Task: estimate the MACE-MPA-0 (machine-learned potential) result for monoclinic Mg$_{2}$Bi$_{2}$S$_{4}$BrCl (Cm).
Answer: wavenumber of the lowest-lying optical phonon at the Brillouin zone centre (negative if imaginary) 41.52 cm⁻¹

Q: What does HSE06 with spin–orbit coupling give for holes in tetragonal ordered Hg$_{0.5}$Zn$_{0.5}$Se (P$\bar{4}$m2)?
A: The peak thermoelectric power factor per relaxation time at 300 K for a thermopower magnitude of 100 μV/K or more is 5.8 ×10¹⁰ W/(m K² s) and the peak thermoelectric power factor per relaxation time at 600 K for a thermopower magnitude of 100 μV/K or more is 20 ×10¹⁰ W/(m K² s).

Q: What does r²SCAN give for MnFe3Al (P21/c)?
A: The 44 component of the elastic stiffness tensor in Voigt notation is 43.3 GPa, the 55 component of the elastic stiffness tensor in Voigt notation is 85.7 GPa, the 66 component of the elastic stiffness tensor in Voigt notation is 103 GPa, the 15 component of the elastic stiffness tensor in Voigt notation is 47.1 GPa, the 25 component of the elastic stiffness tensor in Voigt notation is -39.6 GPa and the 35 component of the elastic stiffness tensor in Voigt notation is -20.6 GPa.

Task: estimate the r²SCAN result for rhombohedral HfZr$_{2}$N (R$\bar{3}$m).
Answer: atomic volume 17.9 Å³/atom

Task: estimate the r²SCAN result for orthorhombic NbCo$_{2}$B$_{4}$ (Immm).
Answer: imaginary part of the interband dielectric function at 0.5 eV 40, imaginary part of the interband dielectric function at 0.75 eV 29, imaginary part of the interband dielectric function at 1 eV 21, imaginary part of the interband dielectric function at 1.25 eV 28, imaginary part of the interband dielectric function at 1.5 eV 26 and imaginary part of the interband dielectric function at 2 eV 23

Q: What does PET-OMat-S (machine-learned potential) give for monoclinic FeRh$_{5}$ (P2/m)?
A: The atomic volume is 13.5 Å³/atom.

Q: What does r²SCAN give for tetragonal Ba$_{4}$HfNb$_{9}$O$_{18}$ (P4/mmm)?
A: The density of states at the Fermi level is 0.14 per eV per atom.

Task: estimate the phonons alone in r2SCAN, at 300 K result for hexagonal Tc$_{2}$N (P6$_{3}$/mmc).
Answer: electron λ$_{mfp}$ (300 K, r2SCAN, any SOC correction applied) 4.3 nm and resistivity due to electron-phonon scattering at 300 K 25.30 μΩ-cm

Task: estimate the r²SCAN result for trigonal Sc$_{3}$Cu$_{8}$In (P3m1).
Answer: 11 component of the elastic stiffness tensor in Voigt notation 189 GPa, 12 component of the elastic stiffness tensor in Voigt notation 89.3 GPa, 13 component of the elastic stiffness tensor in Voigt notation 81.1 GPa, 33 component of the elastic stiffness tensor in Voigt notation 198 GPa, 44 component of the elastic stiffness tensor in Voigt notation 43.5 GPa and 14 component of the elastic stiffness tensor in Voigt notation 2.5 GPa

Task: estimate the r²SCAN result for monoclinic YHf$_{3}$Zr$_{2}$N$_{6}$ (C2/m).
Answer: electric field gradient (EFG) V$_{zz}$ at yttrium nuclei -2.45 ×10²¹ V/m², Y-site field-gradient asymmetry parameter 0.52, electric field gradient (EFG) V$_{zz}$ at zirconium nuclei -1.54 ×10²¹ V/m², Zr-site field-gradient asymmetry parameter 0.04, absolute value of eQV_zz/h at the zirconium nucleus 6.53 MHz and highest Zr NQR frequency 1.96 MHz

Task: estimate the r²SCAN result for cubic Ba$_{2}$HfTiO$_{6}$ (Fm$\bar{3}$m).
Answer: formation energy from the elements -3.53 eV/atom

Q: What does r²SCAN give for Mg2Co2In (Immm)?
A: The 44 component of the elastic stiffness tensor in Voigt notation is 1.9 GPa, the 55 component of the elastic stiffness tensor in Voigt notation is 24.0 GPa and the 66 component of the elastic stiffness tensor in Voigt notation is 40.9 GPa.

Task: estimate the r²SCAN result for AgIrO3 (P-1).
Answer: absolute local spin moment on Ir including SOC 0.32 μB

Task: estimate the r2SCAN+rVV10 result for a (103)-oriented tetragonal AgIn$_{5}$Te$_{8}$ surface (P$\bar{4}$2m) (outermost layer a half-occupied layer of AgIn, subsurface 2 Te).
Answer: calculated E$_{g}$(surface) 0.00 eV

Task: estimate the HSE result for monoclinic Rb$_{6}$I$_{5}$Br (C2/m).
Answer: calculated energy band gap 4.93 eV

Q: What does r2SCAN+rVV10 with HSE06 band edges give for a substitutional N impurity at the Se site in triclinic Rb$_{4}$Th$_{2}$(P$_{2}$Se$_{6}$)$_{3}$ (P$\bar{1}$) (2i site at (0.11, 0.27, 0.83), under the growth conditions most favorable for the defect)?
A: The formation energy (E$_{F}$ = E$_{g}$/2) is 1.32 eV.

Q: What does r²SCAN give for trigonal Mg$_{6}$IrPt$_{2}$ (P$\bar{3}$m1)?
A: The Drude plasma frequency is 4.96 eV, the rms Fermi velocity ⟨v_F²⟩^(1/2) is 6.97 ×10⁵ m/s, the bulk resistivity × electron mean free path is 15.3 ×10⁻¹⁶ Ω m², the ω$_{p}$,min is 4.74 eV, the largest principal plasma frequency is 5.06 eV and the ρλ product along the best axis is 15.0 ×10⁻¹⁶ Ω m².

Task: estimate the r²SCAN result for orthorhombic Sc$_{2}$PdPtGa$_{4}$ (Amm2).
Answer: density of states at the Fermi level 0.37 per eV per atom

Q: What does r²SCAN give for cristobalite-type boron arsenate (I$\bar{4}$)?
A: The Raman shift Δν̃ of the most intense peak is 495 cm⁻¹, the percent of the area under the Raman spectrum due to the strongest band is 44, the Raman scattering efficiency of the most intense mode is 210 ×10⁻⁹ per cm per sr, the Raman efficiency (total) is 470 ×10⁻⁹ per cm per sr and the average electronic dielectric constant is 2.85.

Q: What does PET-OMAD-S (machine-learned potential) give for Ti2Mo3WC3 (P3m1)?
A: The bulk modulus is 231 GPa.

Task: estimate the r²SCAN result for Y2HfZrP4 (P2/m).
Answer: calculated fundamental gap including spin–orbit effects 0.00 eV

Q: What does r²SCAN give for the S 2p XPS peak of monoclinic tantalum trisulphide (P2$_{1}$/m) (reference: 2H-TaS2, in space group 194)?
A: The Fermi-level-referenced binding energy (BE) is 162.18 eV, the core-electron binding energy shift (ΔCEBE) is 1.37 eV, the initial-state component of the XPS chemical shift is 1.33 eV and the core-level shift due to final-state effects is 0.04 eV.

Task: estimate the r²SCAN result for MgNiAl (Imma).
Answer: λ$_{dip}$ (reflectance) 440 nm and reflectance R(λ$_{dip}$) 52 %

Q: What does r2SCAN with spin–orbit coupling give for electrons in SrAg2S2 (P-3m1)?
A: The Seebeck coefficient α for a doping density of 1e+18/cm³ at 600 K is -382 μV K⁻¹, the Seebeck coefficient α for a doping density of 1e+19/cm³ at 600 K is -195 μV K⁻¹ and the Seebeck coefficient α for a doping density of 1e+20/cm³ at 600 K is -65 μV K⁻¹.